Calculated properties

r2SCAN gives Ga2Ta (P6222) a net magnetic moment of 0.00 μB/formula unit.
HSE06+D3(BJ) predicts that C12H16Cl2CuN4O2 (P-1) (remark: other calculations of this phase find no net moment) has a net magnetic moment of 1.00 μB/formula unit.
PBE+U gives Fe4Mn3O12Sr (Immm) (remark: another spin order may be lower) a net magnetic moment of 3.68 μB/formula unit.
LDA gives S4Te2VZr2 (Cm) (remark: another spin order may be lower) a net magnetic moment of 1.15 μB/formula unit.
r²SCAN+U predicts that FeGd3O6 (Cmc21) has a net magnetic moment of 9.0 μB/formula unit.
r²SCAN+U+rVV10 gives NaTlMnCl5 (C2/c) a net magnetic moment of 4.0 μB/formula unit.
r2SCAN predicts that RuTeTi (F-43m) has a net magnetic moment of 0.00 μB/formula unit.
r²SCAN+rVV10 predicts that CuF2·2H2O (C2/m) has a net magnetic moment of 0.00 μB/formula unit.
HSE06 gives CrN4Ti3 (Pm-3m) a net magnetic moment of 2.56 μB/formula unit.
LDA gives Cl4MnSr (P2/m) (remark: another spin order may be lower) a net magnetic moment of 5.00 μB/formula unit.
r²SCAN+rVV10 gives YAu3S3 (Pbcm) a net magnetic moment of 0.00 μB/formula unit.
PBE predicts that PtV3 (Pm-3m) has a net magnetic moment of 0.00 μB/formula unit.
r2SCAN gives barium ferroniobate (P4/mmm) (remark: not the ground state) a net magnetic moment of 4.75 μB/formula unit.
LDA predicts that CoNi2Ga (P4/mmm) has a net magnetic moment of 1.89 μB/formula unit.
r2SCAN gives Ga2NbRh3 (P21/m) a net magnetic moment of 0.00 μB/formula unit.
r²SCAN+rVV10 gives C4CuN4Ni (Cmcm) (remark: other calculations of this phase find no net moment) a net magnetic moment of 1.0 μB/formula unit.
PBEsol+SOC gives FeVF6 (Fm-3m) (remark: not the ground state; doubtful: the cells may be in different spin or electronic states, so their differences needn't come from the stated change) a net magnetic moment of 6.03 μB/formula unit.
r2SCAN gives ditantalum silicide (I4/mcm) a net magnetic moment of 0.00 μB/formula unit.
r2SCAN predicts that BeH7KOs (P4122) has a net magnetic moment of 0.00 μB/formula unit.
MS2 predicts that Co3Ag3Cu3In2Pd (P3m1) (remark: another spin order may be lower) has a net magnetic moment of 5.18 μB/formula unit.
PBE gives ScZr3 (I4/mmm) a net magnetic moment of 0.00 μB/formula unit.
r²SCAN+rVV10 predicts that CHfNTi (R3m) has a net magnetic moment of 0.00 μB/formula unit.
vdW-DF-cx predicts that kagome Bi5CsTi3 has a net magnetic moment of 0.00 μB/formula unit.
r2SCAN predicts that B27-titanium monoboride has a net magnetic moment of 0.00 μB/formula unit.